First-principles data

compound & space group & system & theory & remark & result \\
\hline
cassiterite (tin dioxide) & - & nearest-neighbor Vac_{O}–N_{O} pair & DFT-HSE06 & N_O–v_O(+6) may not be converged; the host may rearrange around N_O–v_O(+6); shallow levels aren't counted & upper limit of the stable charge-state range 6 e \\
monoclinic Al2ZnTe2Se2 & C2, #5 & - & DFT-r2SCAN & - & slope of Eg(T) at T = 300 K -0.54 meV/K; zero-point renormalisation (ZPR) of Eg -90 meV; ΔEg at 300 K relative to the static-lattice gap -205 meV; change in band gap from 0 to 300 K -115 meV; Tr(ε∞)/3 6.60 \\